Simulation summary

We ran vdW-DF-C09 on CdSnGe2O7 (C2) and found that its cell volume (Z = 2) is 288.0 Å³.
We ran HSE06 hybrid DFT on orthorhombic HfNiSi3Zr (Amm2) and found that its cell volume (12 atoms) is 194.7 Å³ and its volume per atom is 16.22 Å³.
When YNiSi$_3$ (Cmmm) is calculated with r2SCAN meta-GGA, the cell volume (20 atoms) is 325.0 Å³.
When RbPb$_2$Cl$_5$ (P2$_1$/c) is calculated with HSE06 hybrid DFT, the cell volume (Z = 4) is 941.1 Å³.
We ran r2SCAN meta-GGA on RbTl$_2$TaSe$_4$ (I-42m) and found that its cell volume (16 atoms) is 530.0 Å³.
We ran r2SCAN meta-GGA on RePt$_8$ (I4/mmm) and found that its cell volume (18 atoms) is 273.4 Å³.
We ran RPBE on Nb$_5$Ga$_3$ (I4/mcm) and found that its cell volume (32 atoms) is 554.9 Å³.
We ran DFT (PBE) on Ti2C (Fd-3m) and found that its cell volume (Z = 16) is 644.2 Å³.
When NiSn (P6/mmm) is calculated with r2SCAN+SOC, the cell volume is 102.3 Å³ and the number of formula units Z is 3.
We ran rVV10 on Ti$_2$Ag (I4/mmm) and found that its cell volume (6 atoms) is 105.0 Å³.
We ran r2SCAN meta-GGA on MoRuCo (Amm2) and found that its cell volume (12 atoms) is 156.4 Å³.
When BiPtAlSe4 (I4/mcm) is calculated with r2SCAN+rVV10, the cell volume is 692.4 Å³ and the number of formula units Z is 4.
We ran r2SCAN meta-GGA on SbAlNP (P222$_1$) and found that its cell volume (Z = 2) is 147.3 Å³.
We ran DFT (PBE) on NiCuIn (P3m1) and found that its cell volume is 87.49 Å³ and its number of formula units Z is 2.
We ran r2SCAN meta-GGA on Pb$_3$ZnTaNbO$_9$ (P3m1) and found that its cell volume (15 atoms) is 202.0 Å³ and its volume per atom is 13.47 Å³.
We ran r2SCAN meta-GGA on Cs2Sr2SbAsO6 (P-3) and found that its cell volume (Z = 2) is 517.7 Å³.
When AlAsO$_4$ (I-4) is calculated with MACE-MPA-0 (machine-learned potential), the cell volume (Z = 2) is 211.2 Å³.
We ran rVV10 on Ga5Al3N7As (P3m1) and found that its cell volume (Z = 1) is 210.9 Å³.
When Si$_4$CGe$_3$ (Amm2) is calculated with r2SCAN meta-GGA, the cell volume (16 atoms) is 295.2 Å³.
When BaLa$_2$Cu$_2$ZnSb$_4$ (I-42d) is calculated with r2SCAN+rVV10, the cell volume is 1013 Å³ and the number of atoms in the cell is 40.
We ran r2SCAN meta-GGA on Fe$_3$Pd$_4$ (R3) and found that its cell volume (hexagonal axes, 21 atoms) is 293.7 Å³ and its volume per atom is 13.99 Å³.
When NaLi$_3$HfS$_4$ (P-43m) is calculated with vdW-DF3-opt1, the cell volume (9 atoms) is 213.5 Å³ and the volume per atom is 23.72 Å³.
We ran DFT (PBEsol) on Mg$_2$Ni$_3$Cd$_3$ (P4/mmm) and found that its cell volume (8 atoms) is 125.1 Å³.
When CsPb2Nb3O10 (P4/mmm) is calculated with r2SCAN meta-GGA, the cell volume (16 atoms) is 241.9 Å³.